Simulation summary

HSE06 (on a learned potential's structures, which DFT didn't relax again where its forces were small, with any size correction from that potential's own relaxations, and in HSE06's lattice) gives GaVSiO5 in Pnma (ion: H, by: interstitial, directions: 1) a HSE06-calculated migration energy E_m of H_i along the easiest route of 0.18 eV.